Simulation summary

TcFr4O5 (I4, tetragonal) was studied in DFT-HSE06, where its calculated least direct gap equals 2.06 eV.